Calculations on NiSn2 (space group Pnma) with DFT-LDA yield a unit-cell volume (12 atoms) of 228.7 Å³. Calculations on RuW7Si16O48 (space group C2) with HSE06 hybrid DFT yield a unit cell volume (144 atoms) of 1627 Å³.